Calculations on orthorhombic VZr₂SrN₅ (space group Cmc2₁) with r²SCAN yield a unit-cell volume (36 atoms) of 449.6 Å³. With HSE06, we obtain for orthorhombic HgYCsSe₃ (space group Cmcm) a unit-cell volume (24 atoms) of 773.3 Å³. Calculations on cubic ZnNi₄Sc (space group F-43m) with r2SCAN+rVV10 yield a unit-cell volume of 296.2 Å³ and a number of formula units Z of 4. Calculations on monoclinic Zr₂HfO₆ (space group C2) with PET-OMat-S (machine-learned potential) yield a unit-cell volume (Z = 2) of 457.0 Å³. With r²SCAN, we obtain for orthorhombic CaTl₂O₄ (space group Cmcm) a unit-cell volume (Z = 4) of 388.1 Å³. Calculations on orthorhombic SnGeSi₈C₁₀ (space group C222) with PET-OMat-S (machine-learned potential) yield a unit-cell volume of 446.2 Å³, a number of formula units Z of 2 and a volume per atom of 11.15 Å³. Calculations on O (space group I4/mmm) with LDA yield a unit-cell volume of 38.27 Å³, a number of atoms in the cell of 4 and a volume per atom of 9.566 Å³. Calculations on cubic antiperovskite Ca₃GeO with PBEsol yield a unit-cell volume of 102.3 Å³ and a number of formula units Z of 1.